[GGA-PBE] ordered HfSi₀.₅Ge₀.₅O₄ (Immm): cell volume (24 atoms) = 259.1 Å³, volume per atom = 10.79 Å³
[optB88-vdW] TiRu (P4/mmm): volume of the unit cell (2 atoms) = 29.10 Å³
[r2SCAN+D3(BJ)-ATM] AuPd (I4₁/amd): cell volume V (8 atoms) = 128.3 Å³, volume per atom = 16.04 Å³
[r²SCAN] Sc₂V₃Ge₄ (P2₁/c): unit cell volume (18 atoms) = 288.0 Å³, volume per atom = 16.00 Å³
[HSE12s] CuGeBiTe (R3m): cell volume V (hexagonal axes, Z = 3) = 347.1 Å³
[HISS] ordered TiIn₀.₅Ga₀.₅ (P4/mmm): unit cell volume (4 atoms) = 67.83 Å³
[GGA-PBEsol] K₂SI₃Br₃ (Fmm2): volume of the conventional unit cell = 1202 Å³, number of atoms in the cell = 36
[PET-OMAD-S (machine-learned potential)] iridarsenite (iridium diarsenide): unit cell volume (Z = 4) = 209.9 Å³, volume per atom = 17.49 Å³
[r²SCAN] Mn₂NiTe (Cmme): volume of the conventional unit cell = 325.8 Å³, number of formula units Z = 4
[r²SCAN] Pr₂Pd₁₂As₇ (P3̄): volume of the unit cell (21 atoms) = 361.6 Å³
[MACE-MPA-0 (machine-learned potential)] Ba2IrAl (R3m): unit cell volume (hexagonal axes, 12 atoms) = 472.0 Å³
[GGA-PBEsol] ordered Sc₀.₅Al₀.₅N (Pmc2₁): unit cell volume (8 atoms) = 93.62 Å³